Calculated properties

* SrMgAsH [P3m1]: r2SCAN meta-GGA maximum longitudinal thickness-mode coupling k_t² 37.2 %, maximum d33 over all orientations 70.8 pC/N, piezoelectric coefficient e33 along the direction of its maximum 1.81 C/m², maximum effective transverse piezoelectric coefficient e31,f 1.47 C/m², peak longitudinal piezo voltage constant g 238.8 mV m/N, maximum piezoelectric energy-harvesting FOM (e31,f)²/(ε_0ε_r) 12.5 GPa
* Mg2TaN3 [Cmc21]: r2SCAN meta-GGA maximum longitudinal thickness-mode coupling k_t² 15.4 %, highest longitudinal piezoelectric charge constant 24.4 pC/N, maximum longitudinal piezoelectric stress coefficient e 1.56 C/m², peak longitudinal piezo voltage constant g 174.2 mV m/N, hydrostatic piezoelectric charge coefficient 6.0 pC/N, max. piezoelectric d_shear over all cuts 27.8 pC/N